Calculated properties

crystal; symmetry; theory; result
cubic YSe(100) on a tetragonal TaMoN(001) substrate; -; r2SCAN+rVV10; "work of separation 1.07 J/m²; shortest film–substrate distance 2.49 Å; Φ(YSe) − Φ(TaMoN) -0.113 eV"
TlBaIO6; P-31c, no. 163; r2SCAN; "absolute value of the nuclear quadrupole coupling constant of oxygen 8.49 MHz; frequency of the uppermost O NQR line 2.43 MHz"
CoPtPd5; R3m, no. 160; EAM (force field); bulk modulus K 218 GPa
Na2MnO2; C2/c, no. 15; r2SCAN+U shifted to the HSE06 gap; "theoretical onset energy in excess of the band gap Eg 0.19 eV; direct absorption edge (α = 10 μm⁻¹) 4.95 eV; α_dir(589 nm) 0.00 per μm; maximum theoretical PV efficiency for a 0.5-micrometer-thick absorber (direct absorption only) 11.4 %"